Task: estimate the HSE06 hybrid DFT result for Rb2Pu2ZrSe6 in C2/m.
Answer: calculated Eg (direct) 2.09 eV

Task: estimate the r2SCAN meta-GGA result for the (0001) surface of GdCu5In in R-3m.
Answer: workfunction 3.34 eV

Task: estimate the r2SCAN meta-GGA result for K6Ti2O7 in P21/c.
Answer: C46 0.7 GPa

Task: estimate the r2SCAN meta-GGA result for the (0001) surface of FeNi3 in P63/mmc (ending in FeNi3 over FeNi3).
Answer: on-site magnetic moment μ of the outermost Fe atoms 3.22 μB and on-site magnetic moment μ of the outermost Ni atoms 0.83 μB

Task: estimate the r2SCAN meta-GGA result for VWMo4 in Cmmm.
Answer: modulus of rigidity (G) 123 GPa, modulus of elasticity 320 GPa, ν 0.30, calculated density 11.2 g/cc, hydrostatic bulk modulus 270 GPa and universal anisotropy index A^U 0.25

In experiments on MgSiO3 (enstatite, Pbca), the band gap is 8.8 eV (300 K, normal-incidence specular reflectance).
Task: estimate the DFT-LDA result for magnesium metasilicate in P21/c.
Answer: calculated smallest direct gap 4.808 eV

Q: What does r2SCAN meta-GGA give for the (10-11) face of Pd2NiGe4 in R-3m (9.9 Å film)?
A: The density of states N(E) averaged over approximately EF ± 0.2 eV is 0.413 states/eV per atom.

Task: estimate the r²SCAN+rVV10 shifted to the HSE06 gap result for iridium tetraiodide in C2/m.
Answer: refractive index in the long-wavelength limit 2.46, high-frequency dielectric constant ε∞ 6.06, n(589 nm) 2.86, static electronic birefringence 0.377, birefringence (λ = 589 nm) 0.628 and direct optical absorption onset E_onset at 1 μm⁻¹ 2.38 eV

Task: estimate the r2SCAN meta-GGA result for FrNa2Be6(BO3)5 in C2.
Answer: distance to the convex hull 5 meV/atom, calculated density 3.16 g/cc and formation energy per atom including spin-orbit coupling -2.704 eV atom⁻¹

Experiment gives unstrained Si (Fd-3m) a highest zone-centre phonon of 520 cm⁻¹ (Raman scattering).
Q: What does r2SCAN meta-GGA give for BC8 silicon (+1.5% biaxial strain in the (110) plane) (remark: doubtful: differences from other cells or methods may come from unequal k-meshes, smearings or other settings; without LO-TO splitting)?
A: The highest optical phonon frequency at Γ is 447 cm-1.

Task: estimate the r2SCAN meta-GGA result for CaBiGaB2O7 in Cmm2.
Answer: high-frequency dielectric constant ε∞ 3.91, ionic dielectric constant 16.4, refraction index 1.98, birefringence 0.079, reflectivity below the band gap 0.108 and electronic polarisability 15.5 Å³ per formula unit

Q: What does r²SCAN shifted to the HSE06 gap give for Li3NpSb2Se6 in C2/m?
A: The refractive index at 589 nm normal to the ab plane is 3.44, the refractive index at 589 nm for light polarized along a is 3.70 and the nb(589 nm) is 3.74.

In experiments on Li2CdGeS4 (Pmn21), the band gap is 3.15 eV.
Task: estimate the mTASK result for Li2CdGeS4 in Pmn21 (on the r2SCAN structure).
Answer: calculated Eg 4.15 eV

Task: estimate the r²SCAN+U result for LiCuO2 in C2/m (temperature: 300).
Answer: phonon thermal conductivity in the c direction at 300 K from the BTE with r2SCAN+U force constants 6.12 W/m·K

Task: estimate the r2SCAN meta-GGA result for a neutral vanadium-site vacancy in vanadium monoselenide in P63/mmc (V-rich).
Answer: energy of formation with atoms fixed at their unrelaxed positions 1.69 eV

Q: What does r2SCAN meta-GGA give for In4N2PSb in P3m1 (remark: without LO-TO splitting)?
A: The highest optical phonon frequency at Γ is 500 cm-1.

Task: estimate the r2SCAN meta-GGA result for the (103) face of SmMn2Si2 in I4/mmm (terminated by Mn over Si).
Answer: E_surf 1.28 J/m²

Q: What does r²SCAN+U give for MgMo2O5 in Cmcm (at 600 K)?
A: The cubic anharmonic force as a percentage of the harmonic force at classical thermal displacements is 21, the 100 × τ_4ph⁻¹/τ_total⁻¹ for heat-carrying modes is 24 and the wave-like tunneling share of κL in percent is 20.

Q: What does mTASK give for HoCsSe2 in R-3m?
A: The maximum spin magnetic moment on a single atom is 3.877 μB.

Q: What does r²SCAN+rVV10 give for a film of cubic CsPbCl3(100) on cubic GaAs(100), fit 2?
A: The ideal work of separation (W_sep) is 0.664 J/m², the shortest nearest-neighbor distance across the interface is 2.39 Å and the interfacial dipole energy is -0.394 eV.

Q: What does r2SCAN meta-GGA give for Ta6MoPd in I4/mmm?
A: The absolute value of the nuclear quadrupole coupling constant of palladium is 34.8 MHz and the maximum palladium nuclear quadrupole resonance (NQR) frequency is 10.4 MHz.

Task: estimate the r²SCAN+rVV10 result for Rb3Y3NpSe8 in R-3m.
Answer: energy separation to the next valence band of the same spin 0.02 eV

Q: What does r²SCAN+rVV10 give for RhAs2 in Pa-3 (no spin)?
A: The formation energy per atom is -0.42 eV atom⁻¹.

Q: What does r2SCAN meta-GGA give for the (001) surface of Lu2BiO2 in I4/mmm (ending in Lu over 2 O and, on the other side, ending in Bi over Lu)?
A: The γ_avg is 1.33 J/m² and the azimuthally averaged mean surface stress (tensile > 0) is -0.1 N/m.